At the vdW-DF2 level, Ti6Ga2N (P-3m1) shows a unit cell volume of 141.0 Å³ and a number of atoms in the cell of 9.
At the HSE12 level, InGa4N3As2 (R3m) shows a unit cell volume (hexagonal axes) of 489.0 Å³ and a number of atoms in the cell of 30.
At the DFT (PBE) level, PaRhGa2 (Cmcm) shows a unit cell volume (Z = 4) of 293.4 Å³.
At the optB88-vdW+U level, LaFeCoP2 (I-4m2) shows a unit cell volume (10 atoms) of 160.3 Å³.
According to DFT (r2SCAN), CuS (P-6m2) has a unit cell volume of 100.7 Å³, a number of atoms in the cell of 6 and a volume per atom of 16.79 Å³.
According to DFT (PBEsol), Fe2PdNi (P4/mmm) has a unit cell volume of 48.04 Å³ and a number of atoms in the cell of 4.
At the DFT (r2SCAN) level, ReCoSi3 (Pbcn) shows a unit cell volume (Z = 8) of 524.4 Å³.
According to DFT (r2SCAN), Ga4InN5 (R-3m) has a unit cell volume (hexagonal axes) of 301.9 Å³, a number of formula units Z of 3 and a volume per atom of 10.06 Å³.
According to PBE+D3, LuGaPAs (Pmm2) has a unit cell volume (Z = 1) of 104.3 Å³.
According to hybrid DFT (HSE06), Cu2SiSeS2 (Cc) has a unit cell volume of 455.0 Å³ and a number of atoms in the cell of 24.
At the DFT (r2SCAN) level, Pr2Pt2In (P4/mbm) shows a unit cell volume of 241.6 Å³ and a number of atoms in the cell of 10.
According to r2SCAN+rVV10, Sr3TiGeO7 (I4mm) has a unit cell volume (Z = 2) of 298.5 Å³.
According to DFT (PBEsol), AlBSb2 (P-4m2) has a unit cell volume (4 atoms) of 93.35 Å³.
At the DFT (r2SCAN) level, B2 NiGa (Pm-3m) shows a unit cell volume of 23.81 Å³ and a number of atoms in the cell of 2.
At the HSE06+D3(BJ) level, Pt3TeS5 (Cm) shows a unit cell volume of 329.4 Å³ and a number of atoms in the cell of 18.
According to DFT (r2SCAN), O3-NaScO2 (R-3m) has a unit cell volume (hexagonal axes, Z = 3) of 139.7 Å³.
At the DFT (r2SCAN) level, ScSiO3 (P-31m) shows a unit cell volume of 129.6 Å³ and a number of formula units Z of 2.
At the DFT (r2SCAN) level, rocksalt ScAs shows a unit cell volume of 164.0 Å³, a number of formula units Z of 4 and a volume per atom of 20.51 Å³.
According to PET-OMat-S (machine-learned potential), InSc5Al2N8 (I-4m2) has a unit cell volume of 439.7 Å³ and a number of formula units Z of 2.
At the SevenNet-0+D3(BJ) (machine-learned potential) level, Cs2SnBr2I4 (Imm2) shows a unit cell volume (Z = 2) of 738.7 Å³.
According to MACE-MPA-0 (machine-learned potential), cubic CdO2 (Pa-3) has a unit cell volume (Z = 4) of 155.6 Å³.
According to hybrid DFT (HSE06), SrAgAlSb2 (P3m1) has a unit cell volume (5 atoms) of 143.5 Å³.
At the DFT (PBE) level, L12 NiPt3 (Pm-3m) shows a unit cell volume (Z = 1) of 58.22 Å³ and a volume per atom of 14.55 Å³.
According to r2SCAN+U, Al7Cr8Sb8PoO48 (Cmm2) has a unit cell volume (144 atoms) of 1475 Å³.
At the MACE-MPA-0 (machine-learned potential) level, AgCuZnGeTe4 (I-4) shows a unit cell volume of 480.6 Å³ and a number of atoms in the cell of 16.
According to PET-OMat-S (machine-learned potential), Cd4HgS4Se (R3m) has a unit cell volume (hexagonal axes) of 811.1 Å³ and a number of formula units Z of 3.
According to r2SCAN+U, MnOF (Pmn21) has a unit cell volume (6 atoms) of 65.88 Å³.
At the r2SCAN+rVV10 level, HfTaTe (P4/nmm) shows a unit cell volume of 137.3 Å³ and a number of atoms in the cell of 6.
According to DFT (PBEsol), Pb2ZrSnO6 (Amm2) has a unit cell volume of 281.0 Å³, a number of atoms in the cell of 20 and a volume per atom of 14.05 Å³.
According to r2SCAN0, Nd10OSe14 (I41/acd) has a unit cell volume (Z = 8) of 5110 Å³ and a volume per atom of 25.55 Å³.
At the AM05 level, YPdIn (P-62m) shows a unit cell volume of 190.3 Å³, a number of atoms in the cell of 9 and a volume per atom of 21.15 Å³.
According to r2SCAN+D4, hexagonal Laves phase NbFe2 has a unit cell volume (Z = 4) of 163.6 Å³.